DFT (r2SCAN) gives Pt in place of Ni at the interface of NiSi0.5Ge0.5(10-1) on Si0.5Ge0.5(111) (0.94×10¹⁴ per cm²) (remark: an idealized interface; this method failed its lab check) an E(solute at interface) − E(solute in bulk NiSi₀.₅Ge₀.₅) of -0.25 eV and a dopant-induced shift of the electron Schottky barrier of -0.01 eV.

DD-r2SCANH predicts that Rb2ScGaBr6 [R-3] has a theoretical Eg of 4.7 eV.